Mn4Ir5Au3Al2 (No. 99) by r²SCAN => unit cell volume 206.4 Å³, number of formula units Z 1
CsLi2Cl3 (P-4m2) by GGA-PBEsol => unit cell volume 147.3 Å³, number of formula units Z 1
TiPd2Ag (P4/mmm) by r²SCAN => unit cell volume 62.76 Å³, number of formula units Z 1, volume per atom 15.69 Å³
SrZrPt2 (P4/mmm) by r²SCAN => unit cell volume (Z = 1) 87.21 Å³, volume per atom 21.80 Å³
Al2NP (No. 160) by MACE-MPA-0+D3(BJ) (machine-learned potential) => unit cell volume (hexagonal axes) 355.9 Å³, number of formula units Z 6
Ag3Pt (No. 221) by GGA-PBEsol => unit cell volume 64.52 Å³, number of atoms in the cell 4
Ti4MgC2P (No. 187) by r²SCAN => unit cell volume (Z = 1) 112.9 Å³, volume per atom 14.11 Å³
Mg3WAs3 (Cmcm) by LDA => unit cell volume (Z = 4) 535.0 Å³
SrCoAsO6 (No. 149) by HSE => unit cell volume 110.5 Å³, number of atoms in the cell 9
PbTe3 (No. 123) by PET-OMAD-S (machine-learned potential) => unit cell volume 129.0 Å³, number of atoms in the cell 4
C15 lanthanum dialuminide by LDA => unit cell volume 512.1 Å³, number of formula units Z 8
FeSi-type chromium monosilicide by GGA-PBE => unit cell volume (Z = 4) 96.88 Å³